Within r2SCAN+U, with HSE06's ε∞, Li7W5O16 in P1 is found to have a highest optical phonon frequency for q → 0 including the nonanalytic term of 924 cm^-1 and a greatest of the three principal refractive indices of 2.30.